hexagonal WMoSe4 [P-6m2] by r2SCAN => net magnetic moment 0.00 μB/formula unit
MgNiSb [P4/nmm] by r2SCAN+rVV10 => net magnetic moment 0.00 μB/formula unit
monoclinic Fe2Au6Ag [C2/m] by LDA (remark: another spin order may be lower) => net magnetic moment 6.36 μB/formula unit
tetragonal Ta2Ni [I4/mmm] by PBE => net magnetic moment 0.00 μB/formula unit
trigonal YAgThTe4 [P31m] by r2SCAN+D4 => net magnetic moment 0.00 μB/formula unit
monoclinic Cu2SiTe3 [Cc] by HSEsol => net magnetic moment 0.00 μB/formula unit
monoclinic NiFeS4 [P21/c] by r2SCAN => net magnetic moment 0.00 μB/formula unit
monoclinic Si3O4BrCl3 [C2] by r2SCAN => net magnetic moment 0.00 μB/formula unit
Au2ZrAl [Fm-3m] by r2SCAN => net magnetic moment 0.00 μB/formula unit
Nd7ThRu8O24 [Pmm2] by r2SCAN (remark: 4f moments left out; the magnetic order is undecided) => net magnetic moment 3.00 μB/formula unit
tetragonal MnTlAs [I4/mmm] by r2SCAN => net magnetic moment 0.00 μB/formula unit
rhombohedral gallium ferrite (FeGaO3) [R-3] by r2SCAN+U => net magnetic moment 0.00 μB/formula unit
monoclinic CsC2AsH6Se2 [C2/c] by HSE06 => net magnetic moment 0.00 μB/formula unit
Nb5S2 [I4/mmm] by r2SCAN+rVV10 => net magnetic moment 0.00 μB/formula unit
alpha-magnesium sulphate by HSEsol => net magnetic moment 0.00 μB/formula unit
orthorhombic AgTeS [Pmn21] by r2SCAN => net magnetic moment 0.00 μB/formula unit
orthorhombic CsCuThS3 [Cmcm] by r2SCAN => net magnetic moment 0.00 μB/formula unit
orthorhombic Hf2ZrCo3Ni3Ga3 [Imm2] by PBEsol (remark: another spin order may be lower) => net magnetic moment 0.62 μB/formula unit
orthorhombic MnAu3Al [Cmcm] by r2SCAN => net magnetic moment 0.00 μB/formula unit
cubic triiron silicide (Fe3Si) [Pm-3m] by WC => net magnetic moment 5.94 μB/formula unit
hexagonal BaMg4GeAs2 [P63/mmc] by r2SCAN+rVV10 => net magnetic moment 0.00 μB/formula unit
monoclinic Al4GeO8 [C2/m] by HSE06 => net magnetic moment 0.00 μB/formula unit
orthorhombic Ti3BN [Cmcm] by r2SCAN => net magnetic moment 0.00 μB/formula unit
monoclinic Ni7Pd3 [C2/m] by OFR2 => net magnetic moment 6.08 μB/formula unit
tetragonal In7GaAs8S32 [I-4] by HSEsol => net magnetic moment 0.00 μB/formula unit
monoclinic Tc2OBr2Cl4 [C2/m] by r2SCAN+rVV10 => net magnetic moment 0.00 μB/formula unit
monoclinic Ba2CoFeO6 [Cc] by r2SCAN+U => net magnetic moment 0.00 μB/formula unit
cubic Fe4Co11Cu [P-43m] by r2SCAN => net magnetic moment 32.50 μB/formula unit
alpha-Li2IrO3 [C2/m] by LDA (remark: in its own antiferromagnetic order) => net magnetic moment 0.00 μB/formula unit
tetragonal Ba11Ir4O24 [I41/a] by r2SCAN (remark: the magnetic order is undecided) => net magnetic moment 0.00 μB/formula unit
tetragonal Co4PtSi5 [P4/m] by HISS (remark: another spin order may be lower) => net magnetic moment 3.18 μB/formula unit
orthorhombic LiPVO4 [Cmcm] by PBE+U => net magnetic moment 0.00 μB/formula unit